Calculated properties

Calculations on Mg₂Rh₃O₈ (space group C2/m) with r2SCAN yield a heat capacity Cv at 50 K of 23 J/(mol K), a heat capacity Cv at 100 K of 78 J/(mol K), a heat capacity Cv at 200 K of 183 J/(mol K), a heat capacity Cv at 298 K of 242 J/(mol K), a heat capacity Cv at 600 K of 299 J/(mol K) and a heat capacity Cv at 1000 K of 315 J/(mol K).